According to HSE06 hybrid DFT, a (01-12)-oriented surface of InMoO4 [P-3m1] (2 O termination above O, from the bulk band edges) has a surface electron affinity of 3.26 eV. At the r2SCAN meta-GGA level, a (001)-oriented surface of Sr3CaCu4O8 [Pmmm] (SrO termination above CuO and CaO, from the bulk band edges) shows a surface electron affinity of 2.52 eV. According to HSE06 hybrid DFT, a (100)-oriented surface of zircon-type HfSiO4 (O termination above HfSiO2, from the bulk band edges) has a surface electron affinity of 1.86 eV. According to r2SCAN+U, a (001)-oriented surface of CaGe2VO7 [C2] (O termination above Ge, from the bulk band edges) has a surface electron affinity of 4.12 eV. According to HSE12+SOC, a (001)-oriented surface of BiCoO3 [Pnma] (film thickness 10.6 Å) has a surface electron affinity of 3.24 eV. At the r2SCAN+U+rVV10 level, a (21-30)-oriented surface of RbNiBr3 [P6_3/mmc] (half a layer of Br termination above Br (out of RbBr), Rb (out of RbBr), half a layer of Br, 2 Ni, 2 Br, RbBr, RbBr, 2 Br and 2 Ni, from the bulk band edges) shows a surface electron affinity of 3.95 eV. According to r2SCAN meta-GGA, a (11-20)-oriented surface of KICl2 [P6_3/mmc] (film thickness 10.0 Å) has a surface electron affinity of 3.75 eV. At the r2SCAN meta-GGA level, a (011)-oriented surface of BaZn2(BO3)2 [P2_12_12_1] (Zn termination above BO4, from the bulk band edges) shows a surface electron affinity of 2.29 eV. At the HSE06 hybrid DFT level, a (110)-oriented surface of SrLaO2(O2) [Cm] (O termination above O and Sr, from the bulk band edges) shows a surface electron affinity of 3.79 eV. At the r2SCAN+U level, a (001)-oriented surface of SrFe3O(PO4)3 [P2_1/m] (O termination above O and P, from the bulk band edges) shows a surface electron affinity of 5.55 eV. At the DFT (PBEsol) level, a (010) film of MgHgS2 (about 9 Å thick (on the ordered crystal's own axes), with Zn for the outermost Hg) shows an electron affinity of 4.19 eV. At the r2SCAN meta-GGA level, a (11-20)-oriented surface of La3BeVS7 [P6_3] (La termination above LaS2, from the bulk band edges) shows a surface electron affinity of 3.70 eV. At the r2SCAN meta-GGA level, a (110)-oriented surface of LT-ZrMo2O8 (O termination above O, O and Mo, from the bulk band edges) shows a surface electron affinity of 5.70 eV. According to HSE06 hybrid DFT, a (11-1)-oriented surface of Ag4MnGe2S7 [Cc] (S termination above Ag, from the bulk band edges) has a surface electron affinity of 4.21 eV. At the r2SCAN meta-GGA level, the (110) surface of FeSi64 [P-43m] (ending in FeSi16 over 16 Si, from the bulk band edges) shows a surface electron affinity of 4.43 eV. At the BEEF-vdW level, a (001)-oriented surface of La2CrO6 [C2/c] (film thickness 4.0 Å) shows a surface electron affinity of 3.07 eV. According to r2SCAN meta-GGA, a (0001)-oriented surface of MgPdF6 [R-3] (half a layer of Mg termination above 3 F, from the bulk band edges) has a surface electron affinity of 8.07 eV. According to HSE06 hybrid DFT, a (010)-oriented surface of Ca2SbF [Cmce] (F termination above Ca, from the bulk band edges) has a surface electron affinity of 1.53 eV. At the HSE06 hybrid DFT level, a (100)-oriented surface of MnOF2 [P2_1/c] (half a layer of O termination above half a layer of O and F, from the bulk band edges) shows a surface electron affinity of 5.16 eV. According to r2SCAN meta-GGA, a (001)-oriented surface of Ba7In2Se6F8 [C2/m] (half a layer of BaF2 termination above Ba, from the bulk band edges) has a surface electron affinity of 2.62 eV. At the HSE06 hybrid DFT level, a (100)-oriented surface of AuIn5Te8 [C2] (2 Te (out of InTe2) termination above In (out of InTe2) and Te, from the bulk band edges) shows a surface electron affinity of 4.57 eV. According to HSE06 hybrid DFT, a (10-10)-oriented surface of AgF [P6_3/mmc] (half a layer of F termination above Ag, from the bulk band edges) has a surface electron affinity of 5.69 eV. At the r2SCAN-L level, a (11-20)-oriented surface of Na4AgI5 [R-3m] (film thickness 6.7 Å) shows a surface electron affinity of 2.34 eV. At the r2SCAN meta-GGA level, a (110)-oriented surface of tetragonal BaMoO4 (O termination above O, from the bulk band edges) shows a surface electron affinity of 2.94 eV.